First-principles data

Compound & Space group & Method & Remark & Result \\
\hline
copper palladium fluoride (CuPdF$_4$) & C2/m, no. 12 & r2SCAN & - & net moment per formula unit 1.00 μB \\
Ca2 Ge7 O16 & P$\bar{4}$b2, no. 117 & r2SCANh & - & net magnetic moment 0.00 μB/formula unit \\
calcium nickel antimonide (CaNiSb) & Pnma, no. 62 & PBE & - & net magnetic moment 0.00 μB/formula unit \\
B4 Ba1 Ca1 O8 & P2, no. 3 & r2SCAN & - & total magnetic moment 0.00 μB per formula unit \\
lithium scandium silicide (LiScSi) & P$\bar{6}$2m, no. 189 & r2SCAN & - & magnetic moment 0.00 μB/formula unit \\
nickel manganese nitride (NiMn$_4$N$_5$) & R$\bar{3}$m, no. 166 & r2SCAN & - & total magnetic moment per formula unit 0.00 μB \\
nickel zinc carbide (Ni$_{12}$Zn$_4$C$_3$) & Im$\bar{3}$m, no. 229 & r2SCAN & - & total magnetic moment 2.59 μB/formula unit \\
3R-LiTiS2 & R-3m & WC & doubtful & total spin moment per formula unit 0.00 μB \\
Pb2FeNbO6 & P4/mmm & PBEsol & another spin order may be lower & total magnetic moment 3.33 μB/formula unit \\
Al1 Ca1 H1 Si1 & P3m1, no. 156 & r2SCAN & - & total magnetic moment 0.00 μB per formula unit \\
Hf2MnCo3 & R-3m & r2SCAN & - & net moment per formula unit 5.43 μB \\
ZrReSi & P-62m & r2SCAN & - & net magnetic moment 0.00 μB per formula unit \\